Within SevenNet-0 (machine-learned potential), Al4Ga2PNAs4 (C222) is found to have a cell volume V (24 atoms) of 486.1 Å³.